Simulation summary

According to r2SCAN+rVV10, NaB3H8 (Pmmn) has an electron effective mass along the a axis of 0.43 m₀, an electron effective mass m_e* along the b direction of 0.90 m₀ and a conduction-band effective mass along c of 1.1 m₀. According to r2SCAN+rVV10, C₇H₉N (Fdd2, orthorhombic) has an average electron effective mass of 4.40 m₀. According to PBEsol, BaSrMgAs₂ (Cmc2₁, orthorhombic) (remark: doubtful) has an ε_s of 16.9. At the r2SCAN+rVV10 level, the cubic Mo(110)/cubic CdSe(110) interface shows a shortest nearest-neighbour distance across the interface of 2.62 Å and an interface dipole (ID) of 0.439 eV. At the r2SCAN level, ScZr₄TiGe₄ (P4/m, tetragonal) shows a theoretical band gap of 0.00 eV. At the r2SCAN+rVV10 level, amorphous Al61Nb39 oxide (remark: a learned potential made the glass) shows a harmonic heat capacity at 500 K of 0.741 J/g·K and a harmonic heat capacity at 600 K of 0.776 J/g·K. At the r2SCAN+rVV10 level, Tl₃CeSm₂S₆ (C2/m, monoclinic) (remark: 4f levels left out) shows a ΔE_hull of 0.0 meV/atom, a ρ_calc of 6.32 g cm⁻³ and a total magnetic moment without the Sm 4f contribution of 1 μB per formula unit. According to r2SCAN, Sr₃In₈Ga₃ (Immm, orthorhombic) has a shortest In–Ga distance of 2.90 Å, a d_NN(In–In) of 2.90 Å, a shortest Sr–Ga distance of 3.30 Å and a shortest Sr–In distance of 3.52 Å. At the r2SCAN level, HfCuAg (P4/nmm, tetragonal) shows a shortest Hf–Cu distance of 2.65 Å and a d_NN(Ag–Ag) of 2.80 Å. According to PBEsol, Sc_W in hexagonal tungsten silicide (P6₂22, hexagonal) (1 in 9) has an energy of substitution of -0.52 eV. At the r2SCAN+rVV10 level, non-crystalline Te-Se-Ge (27 at.% Se and 21 at.% Ge, balance Te) (remark: a learned potential made the glass) shows a volumetric mass density of 5.038 g cm⁻³, a Young's modulus of 18.782 GPa, a mean coordination number of 2.500, a mean bond length of 2.581 Å and a formation energy per atom of -0.025 eV/atom. According to r2SCAN, VGeO₂ (R-3m, rhombohedral) has a heat of formation of -1.85 eV/atom. At the B1WC level, ordered Cd₀.₂₅Hg₀.₃₇₅Zn₀.₃₇₅Se (P3m1, trigonal) shows a theoretical band gap of 0.65 eV. At the r2SCAN level, Ba₂Bi₂O₅ (P2₁/c, monoclinic) shows a heat of formation of -2.09 eV/atom. According to r2SCAN with HSE06 band edges, Va_Mg in akimotoite (magnesium metasilicate) (R-3, rhombohedral) has an emission linewidth at 300 K for electron capture by the -1 charge state of 0.88 eV. According to r2SCAN, Cd2ZnS3 (Imm2) has a G-modulus of 21.7 GPa, a Young's modulus of 58.6 GPa, a Poisson's ratio of 0.35, a ρ_calc of 4.59 g cm⁻³, a bulk modulus (K) of 65.5 GPa and a universal anisotropy factor A_U of 1.2. According to r2SCAN, AgInGa₂ (P2₁/m, monoclinic) has a V_zz(Ga) of -3.30 ×10²¹ V/m², a η of the EFG at Ga of 0.22, a Ga NQCC (absolute value) of 13.7 MHz and a highest pure quadrupole resonance frequency of gallium of 6.88 MHz. According to r2SCAN with HSE06 band edges, W_Ta in titanite-type CaAlTaO₅ (remark: further charges may be stable) has a number of unpaired electrons in the +1 charge state of 0.00, a number of unpaired electrons in the 0 charge state of 1, a number of unpaired electrons in the -1 charge state of 2 and a number of unpaired electrons in the -2 charge state of 3. At the HSE06 + SOC level, holes in niobium(IV) oxide (NbO₂) (I4₁/a, tetragonal) shows a Seebeck coefficient S at T = 300 K and doping concentration 1e+18 cm⁻³ of 740 μV K⁻¹, a Seebeck coefficient S at T = 300 K and doping concentration 1e+19 cm⁻³ of 542 μV K⁻¹, a Seebeck coefficient S at T = 300 K and doping concentration 1e+20 cm⁻³ of 343 μV K⁻¹ and a Seebeck coefficient S at T = 300 K and doping concentration 1e+21 cm⁻³ of 142 μV K⁻¹. According to r2SCAN, Ca₂Ru₂Si₂C (C2/m, monoclinic) has an elastic constant C11 of 141 GPa, an elastic constant C12 of 58.8 GPa, an elastic constant C13 of 51.8 GPa, an elastic constant C22 of 192 GPa, an elastic constant C23 of 65.6 GPa and an elastic constant C33 of 204 GPa. At the PBEsol level, CuNi₅S₄ (C2, monoclinic) shows a net magnetization of 0.00 Bohr magnetons per atom. According to BEEF-vdW, luzonite (Cu₃AsS₄) (+3% uniaxial strain along [100]) has a density of states within about 0.2 eV of the Fermi energy of 0.121 states/eV per atom. According to r2SCAN, NbMn₂Al₅ (I4/mmm, tetragonal) has a Nb 4d electron count per atom (filled states) of 4.8, an occupied Nb 4d band centre relative to E_F of -2.66 eV, a Mn 3d electron count per atom (filled states) of 5.9, an occupied Mn 3d band centre relative to E_F of -2.39 eV, an Al 3p electron count per atom (filled states) of 2.2 and an occupied Al 3p band centre relative to E_F of -4.15 eV. At the r2SCAN+U level, MgNiMoO(PO₄)₂ (Pnma, orthorhombic) shows a volume per atom of 11.9 Å^3/atom.